Calculated properties

We ran r²SCAN on monoclinic Sc$_{5}$Sn$_{2}$ (space group No. 15) and found that its net magnetization is 0.3 μB per atom.
We ran r²SCAN on monoclinic Hg$_{4}$O$_{3}$F$_{2}$ (space group No. 15) and found that its net magnetization is 0.0 μB per atom.
We ran r²SCAN on tetragonal Sc$_{5}$Pd$_{2}$Au (space group No. 140) and found that its net magnetization is 0.1 μB per atom.
When tetragonal SrCr$_{2}$C$_{2}$ (space group No. 139) (biaxially strained by +1% in the (001) plane) is calculated with vdW-DF-cx, the net magnetization is 0.0 μB per atom.